First-principles data

BaCdCo2O5 (P4/mmm); r²SCAN+U+rVV10; volume of the unit cell (9 atoms) 109.7 Å³
Cu₁₈Sc₁₇InO₃₆ (P-3m1, trigonal); r²SCANh; volume of the unit cell (Z = 1) 916.6 Å³